DFT results

crystal, space group, functional, colour CIELAB (L*), colour CIELAB (a*), colour CIELAB (b*), colour CIELAB (C*)
tetragonal TiNi9Sb2, P4/mmm, r2SCAN, 80, 3, 1, 3